{"compound": "monoclinic NbHf₄S₁₀", "space_group": "#12", "method": "rVV10", "unit cell volume [Å³]": 662.8, "number of atoms in the cell": 30}
{"compound": "CaTeF6", "space_group": "Fm-3m", "method": "r²SCAN", "unit cell volume (Z = 4) [Å³]": 649.6}
{"compound": "hexagonal GaAuY", "space_group": "#194", "method": "LDA", "unit cell volume (6 atoms) [Å³]": 117.8, "volume per atom [Å³]": 19.63}
{"compound": "tetragonal RhCr", "space_group": "#123", "method": "LDA", "unit cell volume (Z = 1) [Å³]": 24.32}